K$_2$CN$_2$ (C2/m) / DFT-r2SCAN / total spin moment 0.00 μB per formula unit
CsTlMn2Br6 (C2/c) / r2SCAN+U+rVV10 / total spin moment 0.00 μB/formula unit
CuCdSeI (Pna2$_1$) / r2SCAN+rVV10 / magnetic moment per formula unit 0.00 μB
Eu3In2P4 (Pnnm) / revPBE / net moment per formula unit 20.92 μB